Ag2SiTe3 in Cmc21 (at 300 K) was studied in r²SCAN+rVV10, where its frequency below which phonons contribute 50% of κ_L in 100 nm grains equals 23 cm^-1 and its frequency below which phonons contribute 90% of κ_L in 100 nm grains equals 91 cm^-1.
anhydrite-type sodium perchlorate was studied in HSE06, where its calculated smallest valence-to-conduction band separation at the same k-point equals 8.24 eV and its calculated E_g^SOC equals 7.89 eV.
Sn2Pd4Sr in P4_2/mnm was studied in r2SCAN, where its volume equals 20 A^3/atom.
N_Si at the Ti5Si3(0001)/Si(111) interface (1.95×10¹⁴ per cm²) was studied in r2SCAN (remark: another sort of site lies lower; the contact is strongly strained; the reference site may not be converged; a lone dopant may differ; an idealized interface; this method failed its lab check), where its interface segregation energy E_seg with respect to bulk Si equals -4.18 eV, its interfacial segregation energy relative to bulk Ti5Si3 equals -3.82 eV and its partitioning energy (bulk Ti5Si3 minus bulk Si) equals -0.36 eV.
TiPtEuTe5 in C2/m was studied in r2SCAN, where its volume equals 31 A^3/atom.
Within r2SCAN, GaMnSm3S7 in P6_3 is found to have a Weiss constant θ without 4f-electron moments of -389 K and a velocity of the slowest spin waves of 1.3 km s⁻¹.
Within r²SCAN + spin-orbit coupling, free holes in PdErSb in F-43m (remark: The undoped crystal's own electrons and holes change the coefficient by 10 μV/K or more up to 10¹⁸ per cm³ at 300 K, up to 10¹⁹ at 600 K and up to 10²⁰ at 900 K, and the second set's often at heavier doping and lower temperature too. Those values hang on the gap, and on giving electrons and holes the same relaxation time. In the DFT code and without spin-orbit coupling, HSE06 gives these bands a gap of 0.43 eV) is found to have a thermopower S with 1e+18 carriers/cm³ at 300 K of 305 μV/K, a thermopower S with 1e+19 carriers/cm³ at 300 K of 188 μV/K and a thermopower S with 1e+20 carriers/cm³ at 300 K of 66 μV/K.
Within r²SCAN + spin-orbit coupling, Ag2PdSnF8 in P-1 (remark: The undoped crystal's own electrons and holes change the coefficient by 10 μV/K or more up to 10¹⁸ per cm³ at 900 K, and the second set's often at heavier doping and lower temperature too. Those values hang on the gap, and on giving electrons and holes the same relaxation time. r2SCAN usually makes a gap too narrow. HSE06 gives these bands a gap of 2.94 eV; The holes are so heavy that they may hop rather than move in bands, which the calculation assumes) is found to have an undoped conductivity σ divided by scattering time τ at 600 K of 5.4e-05 ×10¹⁸ per Ω m s and an undoped conductivity σ divided by scattering time τ at 900 K of 0.0047 ×10¹⁸ per Ω m s.